NiY6Ge2 [P-62m, #189], biaxially strained by -1% in the (10-10) plane by HISS => D(E) averaged from about 0.2 eV below to about 0.2 eV above EF 1.006 states/eV per atom
Ti2ZrSe6 [P-3m1, #164], under uniaxial strain of -1.2% in the [1-100] direction by rVV10 => D(E) averaged from about 0.2 eV below to about 0.2 eV above EF 0.281 states/eV per atom, strain energy 0.982 meV per atom, uniaxial normal stress (compression negative) -1.126 GPa
AlPt2Ti [P4/mmm, #123], biaxially strained by -3% in the (001) plane, cell otherwise fixed by DFT-r2SCAN => D(E) averaged from about 0.2 eV below to about 0.2 eV above EF 0.507 states/eV per atom, mean Fermi velocity ⟨vF⟩ 4.452 10⁵ m/s, strain energy 38.62 meV per atom, average in-plane stress (tensile positive) -15.25 GPa
RuTlCsF6 [F-43m, #216] by SOGGA11 (remark: doubtful: the average over energy may be far from the value at the Fermi level itself, and can even change the other way) => D(E) averaged from about 0.2 eV below to about 0.2 eV above EF 0.921 states/eV per atom
Pd7Co [Fm-3m, #225] by DFT-r2SCAN => D(E) averaged from about 0.2 eV below to about 0.2 eV above EF 0.958 states/eV per atom, spin polarization around the Fermi energy -52.01 %, largest on-site spin moment 2.380 μB
Ni3Ti2Si4 [P-3m1, #164], (11-20) face, film 7.6 angstroms in thickness by DFT-PBEsol => D(E) averaged from about 0.2 eV below to about 0.2 eV above EF 0.702 states/eV per atom
Hf2MgB6 [P6/mmm, #191] by r2SCAN+SOC => D(E) averaged from about 0.2 eV below to about 0.2 eV above EF 0.154 states/eV per atom
GeSnC [P-3m1, #164] by r2SCAN+rVV10 => D(E) averaged from about 0.2 eV below to about 0.2 eV above EF 0.113 states/eV per atom
AgRh2Y3 [P4/mmm, #123], fixed Sc3Rh2Ag cell by rev-vdW-DF2 => D(E) averaged from about 0.2 eV below to about 0.2 eV above EF 0.572 states/eV per atom
Sc3As2Se [P-3m1, #164], under uniaxial strain of +0.5% in the [11-20] direction by DFT-r2SCAN => D(E) averaged from about 0.2 eV below to about 0.2 eV above EF 0.284 states/eV per atom, strain energy 0.189 meV per atom, uniaxial normal stress (compression negative) 0.682 GPa
Zn2IrAl [I-4m2, #119] by DFT-PBEsol => D(E) averaged from about 0.2 eV below to about 0.2 eV above EF 0.306 states/eV per atom, mean Fermi velocity ⟨vF⟩ 5.990 10⁵ m/s, GH 80.10 GPa, Young's modulus E in the Hill approximation 208.0 GPa, c11 241.4 GPa, c12 156.5 GPa
SnFe7 [I4/mmm, #139] by DFT-r2SCAN => D(E) averaged from about 0.2 eV below to about 0.2 eV above EF 0.504 states/eV per atom, spin polarization around the Fermi energy -34.87 %, largest on-site spin moment 2.768 μB, M_orb for the most magnetic atomic species 0.058 μB